* Ge2VO6 in C2/c: r²SCAN+U average QTAIM charge of Ge 2.54 e, average QTAIM charge of V 2.26 e, average QTAIM charge of O -1.22 e
* Ba2PtGa in R3m: r²SCAN+rVV10 average QTAIM charge of Ba 0.85 e, average QTAIM charge of Pt -1.54 e, average QTAIM charge of Ga -0.17 e